{"formula": "Zr5Ge3N", "sg": "P6_3/mcm", "xc": "DFT (r2SCAN)", "ħω_p,a [eV]": 2.2, "plasma frequency ωp along c [eV]": 3.4}
{"formula": "ZnZr2N", "sg": "Cmcm", "xc": "DFT (r2SCAN)", "Drude plasma energy [eV]": 3.2, "root mean square electron velocity on the Fermi surface [×10⁶ m/s]": 0.35, "spin-summed Fermi-level DOS [per eV per atom]": 0.49, "λe-ph": 0.64, "transport electron-phonon coupling constant": 0.72, "median phonon energy weighted by α_tr²F(ω)/ω [meV]": 19}
{"formula": "AlB2-type TaB2", "sg": "P6/mmm", "xc": "PBEsol + spin-orbit coupling", "ħω_p,a [eV]": 8.8, "plasma frequency ωp along c [eV]": 9.3}
{"formula": "Bi3In5", "sg": "I4/mcm", "xc": "PBEsol + spin-orbit coupling", "Drude plasma energy [eV]": 2.9, "root mean square electron velocity on the Fermi surface [×10⁶ m/s]": 0.44, "spin-summed Fermi-level DOS [per eV per atom]": 0.46, "λe-ph": 1.10, "transport electron-phonon coupling constant": 1.09, "median phonon energy weighted by α_tr²F(ω)/ω [meV]": 4.7}
{"formula": "GaNb2C MAX phase", "sg": "P6_3/mmc", "xc": "DFT (r2SCAN)", "Drude plasma energy [eV]": 4.6, "root mean square electron velocity on the Fermi surface [×10⁶ m/s]": 0.51, "spin-summed Fermi-level DOS [per eV per atom]": 0.45, "λe-ph": 0.43, "transport electron-phonon coupling constant": 0.48, "median phonon energy weighted by α_tr²F(ω)/ω [meV]": 23}
{"formula": "Sc3Ge2S", "sg": "Immm", "xc": "DFT (r2SCAN)", "Drude plasma energy [eV]": 3.7, "root mean square electron velocity on the Fermi surface [×10⁶ m/s]": 0.51, "spin-summed Fermi-level DOS [per eV per atom]": 0.40, "λe-ph": 0.33, "transport electron-phonon coupling constant": 0.35, "median phonon energy weighted by α_tr²F(ω)/ω [meV]": 20}
{"formula": "ordered Ta0.5Nb0.5C", "sg": "P4/mmm", "xc": "PBEsol + spin-orbit coupling", "Drude plasma energy [eV]": 7.8, "root mean square electron velocity on the Fermi surface [×10⁶ m/s]": 0.87, "electron–phonon coupling-weighted log-average phonon energy ħω_log [meV]": 26, "Allen–Dynes root-mean-square phonon frequency ω2 [meV]": 40, "Eliashberg function moment 2∫ω α²F(ω) dω [meV²]": 1300, "energy below which phonons contribute 50% of the EPC constant λ [meV]": 21}